First-principles data

Calculations on TiO2(B) (C2/m) with LDA yield a unit cell volume (Z = 8) of 278.0 Å³.

Calculations on In2Ge2O7 (Fd-3m) with PET-OMat-S (machine-learned potential) yield a unit cell volume (Z = 8) of 964.7 Å³.

With r²SCAN+rVV10, we obtain for KTl₂IrCl₈ (P2/m) a cell volume V of 323.4 Å³ and a number of formula units Z of 1.

With PBEsol, we obtain for In₂Al₃P₃Sb₂ (R3m) a unit cell volume (hexagonal axes) of 770.2 Å³ and a number of atoms in the cell of 30.

With PBEsol, we obtain for Sr₃Ca₅Ru₂N₈ (P1) a conventional cell volume (18 atoms) of 283.9 Å³.

With r2SCAN, we obtain for GaTiN2 (P4/mmm) a unit-cell volume of 38.60 Å³ and a number of formula units Z of 1.

Calculations on Mg3ZnO4 (Pm-3m) with r2SCAN yield a cell volume V (8 atoms) of 75.06 Å³ and a volume per atom of 9.383 Å³.

With B3LYP, we obtain for C15 Laves phase CeIr₂ a conventional cell volume of 467.5 Å³, a number of formula units Z of 8 and a volume per atom of 19.48 Å³.

With r2SCAN, we obtain for Ta2W3Al2 (R-3m) a volume of the unit cell (hexagonal axes, Z = 3) of 340.5 Å³.

Calculations on Zr₂NS₂Cl (P3̄m1) with r²SCAN+rVV10 yield a unit cell volume (12 atoms) of 242.2 Å³.

With r2SCAN, we obtain for InGaPAs (P3m1) a volume of the unit cell (4 atoms) of 96.97 Å³.

Calculations on La₂ScSn₂ (Immm) with PBEsol yield a cell volume of 294.6 Å³ and a number of formula units Z of 2.

Calculations on K4Pt5I6Cl12 (P-1) with r2SCAN yield a volume of the unit cell (27 atoms) of 863.2 Å³.

With r2SCAN, we obtain for ScMn₂Al (I4/mmm) a unit cell volume of 129.9 Å³, a number of formula units Z of 2 and a volume per atom of 16.24 Å³.

Calculations on BaIn₂Bi (Cmcm) with r²SCAN+rVV10 yield a conventional cell volume of 521.0 Å³ and a number of atoms in the cell of 16.

With r2SCAN, we obtain for Fe₂MnAl (I4/mmm) a unit cell volume of 101.2 Å³, a number of formula units Z of 2 and a volume per atom of 12.65 Å³.